Task: estimate the r²SCAN with HSE06 band edges result for Fe on Cu's site in Cu2TiSe3 (C2/m) (site 4i at 0.04 0 0.16, in the growth that favours it most).
Answer: formation energy (E_F = E_g/2) 0.22 eV

Task: estimate the r²SCAN with HSE06 band edges result for a Zn(S) center in tetragonal ordered Mg₀.₅Zn₀.₅S (No. 115) (in the growth that favours it most) (remark: further charges may be stable).
Answer: formation energy (E_F = E_g/2) 2.75 eV

Q: What does r²SCAN with HSE06 band edges give for a Vac(Sc) center in trigonal CuScS₂ (No. 156) (in the growth that favours it most) (remark: further charges may be stable)?
A: The formation energy (E_F = E_g/2) is 0.73 eV.

Q: What does r²SCAN with HSE06 band edges give for Ge on Ca's site in Ca2Ge3O8 (C2/m) (in the growth that favours it most) (remark: further charges may be stable)?
A: The formation energy (E_F = E_g/2) is 1.34 eV.

Q: What does r²SCAN+rVV10 with HSE06 band edges give for Fe substituting for Er in orthorhombic cesium erbium cadmium telluride (CsErCdTe3) (No. 63) (at the allowed chemical potentials that minimize its formation energy)?
A: The formation energy (E_F = E_g/2) is 0.84 eV.

Q: What does r²SCAN with HSE06 band edges give for an O(As) center in orthorhombic NaCdAs (No. 62) (in the growth that favours it most)?
A: The formation energy (E_F = E_g/2) is 1.43 eV.

Task: estimate the r²SCAN with HSE06 band edges result for a Mg(Cu) center in monoclinic Cu₂CdGeSeS₃ (No. 8) (in the growth that favours it most).
Answer: formation energy (E_F = E_g/2) 0.64 eV

Q: What does r²SCAN with HSE06 band edges give for a N(O) center in anticotunnite Li₂O (in the growth that favours it most)?
A: The formation energy (E_F = E_g/2) is 0.36 eV.